MgMnRh2 (space group P4/mmm, tetragonal) was studied in r²SCAN, where its field gradient's asymmetry (Rh) equals 0.98.
SrCa2LaAg4 (space group R-3m, rhombohedral) was studied in r²SCAN, where its field gradient's asymmetry (La) equals 0.00, its quadrupole coupling size (La) equals 6.53 MHz and its highest NQR line (La) equals 1.40 MHz.
Rb4SrMn3F12 (space group Im-3m, cubic) was studied in r2SCAN+U, where its field gradient's asymmetry (Mn) equals 0.00, its quadrupole coupling size (Mn) equals 31.3 MHz and its highest NQR line (Mn) equals 9.39 MHz.
VNiPt2 (space group I4/mmm, tetragonal) was studied in r²SCAN, where its field gradient's asymmetry (V) equals 0.46, its field gradient Vzz (Ni) equals -3.65 ×10²¹ V/m² and its field gradient's asymmetry (Ni) equals 0.07.
Within r2SCAN+rVV10, Sr6IrBi2 (space group P-62m, hexagonal) is found to have a field gradient's asymmetry (Bi) of 0.00.
Ca3BiBr3 (space group Pm-3m) was studied in r2SCAN+rVV10, where its field gradient's asymmetry (Br) equals 0.00, its quadrupole coupling size (Br) equals 93.1 MHz and its highest NQR line (Br) equals 46.5 MHz.
Within r²SCAN, EuIrP (space group P213) is found to have a field gradient's asymmetry (Eu) of 0.00, a field gradient Vzz (P) of 2.16 ×10²¹ V/m² and a field gradient's asymmetry (P) of 0.00.
HfMnPt2 (space group P4/mmm) was studied in r²SCAN, where its field gradient's asymmetry (Hf) equals 0.00.
Within r²SCAN, SrCa2Cu (space group P4/mmm, tetragonal) is found to have a field gradient's asymmetry (Sr) of 0.00 and a field gradient's asymmetry (Ca) of 0.00.
Within r2SCAN+U+rVV10, CuOs2F12 (space group P-1) is found to have a field gradient's asymmetry (Cu) of 0.99, a quadrupole coupling size (Cu) of 132 MHz and a highest NQR line (Cu) of 76.2 MHz.
Within r²SCAN, K4PaNb3O12 (space group Im-3m, cubic) is found to have a field gradient's asymmetry (Nb) of 0.00, a quadrupole coupling size (Nb) of 74.3 MHz and a highest NQR line (Nb) of 12.4 MHz.
Hf2Pt9In (space group P4/mmm, tetragonal) was studied in r²SCAN, where its field gradient's asymmetry (Hf) equals 0.00, its field gradient Vzz (In) equals 2.22 ×10²¹ V/m² and its field gradient's asymmetry (In) equals 0.00.